Simulation summary

| Crystal | Functional | Remark | Mass density (ρ) [g/cm^3] |
|---|---|---|---|
| amorphous Fe₀.₃₉Co₀.₃₁B₀.₂Cr₀.₁ alloy | r2SCAN | a learned potential made the glass | 7.58 |